Calculated properties

formula	space group	case	functional	remark	result
InGaZnO₄	P2/m	V_Ga–Hf_In complex, compositionally ordered alloy	HSE06	Hf_In–v_Ga can rearrange into a lower defect	metastable E(0/-1) - E_VBM 1.09 eV; metastable E_CBM - E(0/-1) 1.89 eV
InP/Hg₀.₂₅Cd₀.₇₅S₀.₈₁₂₅Te₀.₁₈₇₅ heterojunction, (110) orientation, at the in-plane lattice constant of InP	-	-	HSE06 + SOC	this method failed a lab check: barrier for electrons	conduction-band edge of Hg₀.₂₅Cd₀.₇₅S₀.₈₁₂₅Te₀.₁₈₇₅ above that of InP -0.383 eV
Ag₃In₂Ga₂	C2/m	-	r²SCAN	-	volume 20.1 Å3/atom
Cs2Au3Tl	Pmma	-	r²SCAN	-	EFG V_zz (Tl) 23.9 ×10²¹ V/m²; asymmetry parameter η of the Tl EFG tensor 0.03
NiMnTe₆	R-3	-	r²SCAN	-	net spin moment 0.00 μB/atom
Sr2Ga3Al4Sn	P-4m2	-	r²SCAN	-	Sr 4d partial density of states at the Fermi level per eV per Sr atom 0.15; Ga 4s partial density of states at the Fermi level per eV per Ga atom 0.042; Ga 4p partial density of states at the Fermi level per eV per Ga atom 0.19; Al 3p partial density of states at the Fermi level per eV per Al atom 0.15; Sn 5s partial density of states at the Fermi level per eV per Sn atom 0.086; Sn 5p partial density of states at the Fermi level per eV per Sn atom 0.17
Sc₈Ge₃BiTe₄	R-3m	-	r²SCAN	-	n(Te 5p) per atom summed over filled states 4.7; centroid of the occupied Te 5p PDOS (E_F = 0) -3.82 eV
TeSe2	C2	-0.8% uniaxial strain along [010]	optPBE-vdW	doubtful: it relaxed to a cell whose proportions differ from the given one's by over 8%	volume 29.8 Å3/atom
Zr2C	Pnma	-	r²SCAN	-	volume 17.3 Å3/atom
C₅H₆OS₂	Pna2₁	-	r²SCAN+rVV10	-	d_NN(C–H) 1.08 Å; d_NN(C–O) 1.24 Å; C–C nearest-neighbor distance 1.37 Å; d_NN(C–S) 1.72 Å
Sr₂Pb	Pnma	-	r²SCAN	-	static dielectric constant κ 25.3
YSe(100) (Fm-3m) on top of Cu(100) (Fm-3m)	-	-	r²SCAN+rVV10	-	work of separation (WoS) 1.60 J m⁻²; minimum interfacial distance 2.64 Å; contact potential difference -1.80 eV
Si₂N₂O(110) (Cmc2₁) on top of Ca₃BiN(110) (Pm-3m)	-	-	r²SCAN+rVV10	-	work of separation (WoS) 1.84 J m⁻²; minimum interfacial distance 1.67 Å; interface dipole Δ 2.06 eV
CsNa2Sb	R-3m	-	HSE06	-	volume 39.2 Å3/atom
NaLi₂MoF₆	R-3	-	r²SCAN	-	min. optical phonon freq. at Γ (imag. as negative) 115.6 1/cm
Be₄IrAl	F-43m	-	MS0	-	hole effective mass (harmonic mean over directions) 0.272 mₑ
AgAl₂AsTe₂	I-4m2	-	DD-r²SCANH with spin-orbit coupling	-	difference between the lowest direct and fundamental band gaps (E_dir − E_g) in DD-r2SCANH 0.00 eV
pyrite-type PdSb₂	-	conduction-band electrons	HSE06 + SOC	-	S at carrier concentration 1e+18 cm⁻³ and T = 600 K 30 μV K⁻¹; S at carrier concentration 1e+19 cm⁻³ and T = 600 K 30 μV K⁻¹; S at carrier concentration 1e+20 cm⁻³ and T = 600 K 30 μV K⁻¹; S at carrier concentration 1e+21 cm⁻³ and T = 600 K 9 μV K⁻¹
rhombohedral LiNbO₃	R3c	Ga_Li	r²SCAN with HSE06 band edges	further charges may be stable	E(+2/+1) - E_VBM 4.43 eV; E_CBM - E(+2/+1) 0.60 eV
HfNi₅	F-43m	double counting: fixed, bands: r2scan, kelvin: 600	r²SCAN+DMFT at 600 K with a fixed double counting, paramagnetic	-	DMFT spectral gap in the paramagnetic state 0.0 eV; largest long-lived local moment along one axis in paramagnetic DMFT 0.26 Bohr magnetons; largest instantaneous local magnetic moment along one axis from DMFT 1.01 Bohr magnetons
C₂₁H₁₆N₂O	Cc	-	r²SCAN+rVV10	-	electron effective mass along [010] 1.2 mₑ
AgGa₂Al₂	R-3m	-	r²SCAN	-	EFG V_zz (Al) 0.13 ×10²¹ V/m²; asymmetry parameter η of the Al EFG tensor 0.00; absolute value of the nuclear quadrupole coupling constant of aluminum 0.475 MHz; frequency of the uppermost Al NQR line 0.143 MHz
Y₃CuSe₆	P2₁/m	-	r²SCAN	-	m_h* along b 0.41 mₑ; hole effective mass at 2° from the c axis 1.6 mₑ; m_h* (2° from a*) 4.5 mₑ
Fe₂PtGa	P4/mmm	-	r²SCAN + SOC	-	spin-only magnetisation 1.23 T